Within r2SCAN+D4, Sb4TeSe2 (space group R-3m) is found to have a theoretical density of 6.16 g/cm3, a formation energy with respect to competing phases of 38 meV per atom and an electronic density of states at the Fermi level N(EF) of 0.02 per eV per atom. A neutral nitrogen-site vacancy (VN) (next to 6 Al) in cubic ordered Al0.75In0.25N (space group Pm-3m, #221) (cell size N_atoms = 32) was studied in PBE (remark: doubtful: the moment doesn't fit the electron count, so bands are partly filled on this k-mesh), where its total spin magnetic moment of the cell equals 0.750 μB and its highest spin moment of any atom equals 0.020 μB. Within r2SCAN+rVV10, Ag2Ga3Cl13 (space group Cm) is found to have a lowest energy among non-FM spin configurations, referenced to FM of -2 meV per magnetic atom. Within PBEsol, rhombohedral Ag2NiO2 (space group R-3m, #166) (remark: the magnetic order is undecided) is found to have a maximum local magnetic moment of 0.34 μB, a magnetisation μ0M of 0.09 T, an abs((N_↑ − N_↓)/(N_↑ + N_↓)) at EF of 51 % and a lowest energy among non-FM spin configurations, referenced to FM of 0.0 meV per magnetic atom. NiPt3Si2 (space group P-62m) was studied in r²SCAN, where its theoretical density equals 14.26 g/cm3, its formation energy with respect to competing phases equals 67 meV per atom, its atomization energy per atom equals 5.81 eV per atom and its electronic density of states at the Fermi level N(EF) equals 0.17 per eV per atom. Within r2SCAN+rVV10, orthorhombic BaUWO7 (space group Cmcm, #63) is found to have a K0 of 77 GPa. tetragonal Fr3BiBr6 (space group P42/m, #84) was studied in HSE06, where its computed E_gap equals 4.2 eV. HfO2: monoclinic HfO2 with 4 O added, structure a8d930 was studied in PBEsol, where its energy change from the start equals 0.85 eV. Within r²SCAN, tetragonal TiSiO4 (titanium orthosilicate) (space group I-4m2, #119) (remark: doubtful: the cell's symmetry or starting geometry may have kept it from a lower structure) is found to have a harmonic mean of the directional hole effective masses of 1.651 m_e. LiU(BO3)2 (space group R-3) was studied in r²SCAN, where its formation energy per atom equals -2.9 eV per atom. monoclinic Li2MnSnS4 (space group Pc, #7) was studied in r²SCAN, where its bipolar splitting equals 0.00 eV. Within r²SCAN, GeVCSn (space group Pmm2) is found to have a computed E_gap of 0.0 eV.